According to r²SCAN, hexagonal Y15Si9C (space group P63mc) (remark: metallic, and in good metals electrons carry most of the heat) has a Pugh ratio (K/G) of 1.33, a speed of sound (longitudinal) of 5.78 km/s, a shear wave velocity of 3.54 km/s, a Debye sound velocity vD of 3.91 km/s, a Debye characteristic temperature of 404 K and a minimum lattice thermal conductivity of 0.86 W m⁻¹ K⁻¹.
At the r²SCAN level, monoclinic Sc6GeSe2S3 (space group C2/m) (remark: metallic, and in good metals electrons carry most of the heat) shows a Pugh ratio (K/G) of 1.58, a speed of sound (longitudinal) of 6.30 km/s, a shear wave velocity of 3.69 km/s, a Debye sound velocity vD of 4.09 km/s, a Debye characteristic temperature of 455 K and a minimum lattice thermal conductivity of 1.1 W m⁻¹ K⁻¹.